Calculated properties

With DFT (r2SCAN), we obtain for Li2Pt5Al (Immm) an energy given off on taking up N2 of 1.68 eV per molecule and a mass that the first step takes up as N2 of 1.4 %.